Simulation summary

Crystal & Symmetry & System & Method & Remark & Result \\
\hline
delafossite LuAgO$_{2}$ & R-3m & - & r2SCAN+rVV10 & - & computed band gap 2.46 eV \\
CuSnO$_{2}$ & P4/nmm & - & DFT (PBE) & doubtful: it includes the strain energy of another functional's geometry & formation energy -0.78 eV/atom \\
GaAs with 15% GaP, doped with 10^19.2 cm⁻³ Ge, grown at 725 °C with anion share 0 and 10^−1.5 bar of hydrogen, annealed at 375 °C & - & - & VASP (PBEsol with hybrid band edges) & - & log10 of the holes per cm³ 18.12; log10 of the solubility per cm³ 19.72; supersaturation -0.107 eV \\
B2AsBi & P-4m2 & - & DFT (PBEsol) & - & lowest optical phonon at the zone centre (negative if imaginary) 126.3 cm⁻¹; mean lattice thermal conductivity at 300 K 141.5 W/(m K); lattice thermal conductivity across the c axis at 300 K 170.9 W/(m K); lattice thermal conductivity along the c axis at 300 K 82.89 W/(m K); mean lattice thermal conductivity at 300 K with a single isotope of each element 145.6 W/(m K) \\
Sr$_{4}$GeS$_{5}$ & P2$_{1}$/m & - & r2SCAN+rVV10 & or more & electron mass in the heaviest direction 50 mₑ; hole mass in the heaviest direction 50 mₑ \\
Cs$_{2}$TeO$_{3}$ & P321 & - & r2SCAN meta-GGA & - & magnetic moment 0.00 μB/atom \\
CaBr$_{2}$O$_{4}$ & C2/m & gap: HSE06, wavelength: 589, thickness: 500 & r2SCAN meta-GGA & - & computed Kane energy of the transition across the least direct gap 0.54 eV \\
SrPb$_{2}$As$_{2}$ & P-3m1 & - & r2SCAN with spin-orbit coupling & - & inversion energy by r2SCAN (negative if inverted) -0.08 eV \\